Simulation summary

ScY4La4 (I4/mmm) / DFT (r2SCAN) / average Bader charge of La: -0.03 e / average Bader charge of Y: 0.10 e / average Bader charge of Sc: -0.25 e